Simulation summary

crystal  space group  system  measured  method  remark  theoretical band gap [eV]
lanthanum tantalate  Cmc2₁  uniaxially strained by -1% along [010]  -  PBEsol  -  3.4
K4Ru2OCl10  I4/mmm  -  -  GW (G0W0 from r2SCAN)  -  2.3
Cr₃Ni₃Pd  C2/m  -  -  r²SCAN  -  0.0
V2S3  P21/c  -  -  HSE06  -  0.3
ScOsH₅  Cmcm  -  -  HSE06  -  2.2
In4Ga4GeSiTe8  P-4  -  -  HSE06  -  1.6
IrRh₃(1 1 1) surface  Pm-3m  4.4 Å slab  -  HSE06  -  0.0
AgAuBr4  C2/c  -  -  HSE06  -  1.2
indium nitrate  R-3c  start: r²SCAN  -  GW (G0W0 from r2SCAN)  -  7.2
C₂₆H₃₄N₂O₄S₄  P-1  -  -  r2SCAN+rVV10  -  1.1
Fe₃Co₂Pt(10-10) surface  P-3m1  3.5 Å slab  -  PBEsol  -  0.0
RbRhUSe₃  Cmcm  -  -  HSE06  -  0.0
K2SrSnTe4  I-42m  -  -  MS2  -  1.4
FrCuAlF₆  Imma  -  -  r²SCAN  -  1.2
Bi₃Se₄  R-3m  -  -  r2SCAN+rVV10  -  0.0
LaSc(BH₄)₆  Fm-3  -  -  r2SCANh  -  5.3
C₁₈H₁₃BrN₂O₂  Pc  -  -  HSE06  -  2.7
Sc4Ta2B3C  P1  -  -  PBEsol  -  0.0
La2Te4SO14  P-1  -  -  HSE06  -  4.8
Pd(SeO3)2  P21/c  -  -  HSE06  -  2.8
DyYS₂Br₂  Pmm2  -  -  HSE06  4f levels left out  3.8
germanium diselenide  I-42d  -  GeSe2 (amorphous): optical gap 2.24 eV (298 K, approximate)  DD-r2SCANH  -  2.9
LaScAl₂O₆  P4/mmm  -  -  r²SCAN  -  2.4
Ca₄AsP₁₁  P1  under biaxial strain of +1% in the (100) plane  -  HSE06  -  1.8